Calculated properties

HfZrTiNi2Pd2As4 [Pm] / r2SCAN / shortest Ni–As distance: 2.34 angstrom / shortest Pd–As distance: 2.51 angstrom / shortest Hf–As distance: 2.65 angstrom / shortest Ti–As distance: 2.66 angstrom / shortest Zr–As distance: 2.70 angstrom
monoclinic Cu3Ni2Ti2 [C2/m, #12] / r2SCAN / Cu–Cu nearest-neighbor distance: 2.50 angstrom / shortest Ti–Ni distance: 2.50 angstrom
tetragonal In5Mg8Pt [I-4m2, #119] / r2SCAN / shortest Mg–Pt distance: 2.69 angstrom / shortest Mg–In distance: 2.94 angstrom
cubic FeMnSnTi [F-43m, #216] / r2SCAN / shortest Mn–Sn distance: 2.73 angstrom / shortest Ti–Fe distance: 2.73 angstrom / shortest Ti–Mn distance: 2.73 angstrom
monoclinic K3O4Zn2 [C2/c, #15] / r2SCAN / shortest Zn–O distance: 1.93 angstrom / shortest K–O distance: 2.65 angstrom
orthorhombic BaBr5K2Li [Cmc21, #36] / r2SCAN+rVV10 / shortest Li–Br distance: 2.48 angstrom / shortest K–Br distance: 3.20 angstrom / shortest Ba–Br distance: 3.26 angstrom
monoclinic NaNd2O6Os [P21/c, #14] / r2SCAN / shortest Os–O distance: 1.96 angstrom / shortest Na–O distance: 2.26 angstrom / shortest Nd–O distance: 2.34 angstrom
trigonal AgCr2K3O8 [P-3m1, #164] / r2SCAN / shortest Cr–O distance: 1.62 angstrom / shortest Ag–O distance: 2.37 angstrom / shortest K–O distance: 2.59 angstrom
orthorhombic Al4Se7Sn [Pmn21, #31] / r2SCAN+rVV10 / shortest Al–Se distance: 2.32 angstrom / shortest Sn–Se distance: 2.77 angstrom
orthorhombic Fe2Ge [Pnma, #62] / r2SCAN / shortest Fe–Ge distance: 2.50 angstrom
orthorhombic PRhV [Pnma, #62] / r2SCAN / shortest Rh–P distance: 2.28 angstrom / shortest V–P distance: 2.48 angstrom
tetragonal CuGa2Se4 [P-42m, #111] / r2SCAN / shortest Cu–Se distance: 2.40 angstrom / shortest Ga–Se distance: 2.42 angstrom
triclinic C10H16Cl2N4O3 [P-1, #2] / r2SCAN+rVV10 / shortest H–O distance: 0.99 angstrom / shortest H–N distance: 1.01 angstrom / shortest C–H distance: 1.08 angstrom / shortest C–N distance: 1.29 angstrom / shortest C–O distance: 1.31 angstrom / C–C nearest-neighbor distance: 1.38 angstrom
orthorhombic Ca3LaNP2 [Immm, #71] / r2SCAN / shortest Ca–N distance: 2.33 angstrom / shortest La–N distance: 2.40 angstrom / shortest Ca–P distance: 2.84 angstrom
tetragonal Ga2Hf2Sc [P4/mbm, #127] / r2SCAN / Ga–Ga nearest-neighbor distance: 2.52 angstrom / shortest Hf–Ga distance: 2.78 angstrom / shortest Sc–Ga distance: 2.85 angstrom
trigonal CsCuH6Ni [P312, #149] / r2SCAN / shortest Ni–H distance: 1.54 angstrom / shortest Cu–H distance: 1.73 angstrom / shortest Cs–H distance: 2.85 angstrom
monoclinic AsCl3N2Sr6 [C2/m, #12] / r2SCAN+rVV10 / shortest Sr–N distance: 2.64 angstrom / shortest Sr–As distance: 2.96 angstrom / shortest Sr–Cl distance: 2.99 angstrom
TiRu4Si3 [Pmmm] / r2SCAN / shortest Ru–Si distance: 2.50 angstrom / shortest Ti–Ru distance: 2.56 angstrom
triclinic Ag2Cl13 [P-1, #2] / r2SCAN+rVV10 / Cl–Cl nearest-neighbor distance: 2.00 angstrom / shortest Ag–Cl distance: 2.33 angstrom
tetragonal NiPt2Ti [I4/mmm, #139] / r2SCAN / shortest Ni–Pt distance: 2.69 angstrom / shortest Ti–Pt distance: 2.69 angstrom
trigonal Br7Cr3Te [P3m1, #156] / r2SCAN+U+rVV10 / shortest Cr–Br distance: 2.52 angstrom / shortest Cr–Te distance: 2.69 angstrom
triclinic Ag3ClF3 [P-1, #2] / r2SCAN / shortest Ag–F distance: 2.10 angstrom / shortest Ag–Cl distance: 2.50 angstrom
rhombohedral LiO6SbSr3 [R-3c, #167] / r2SCAN / shortest Sb–O distance: 2.00 angstrom / shortest Li–O distance: 2.29 angstrom / shortest Sr–O distance: 2.46 angstrom
rhombohedral BaCr3F12Rb2 [R-3m, #166] / r2SCAN+U / shortest Cr–F distance: 1.91 angstrom / shortest Ba–F distance: 2.66 angstrom / shortest Rb–F distance: 2.73 angstrom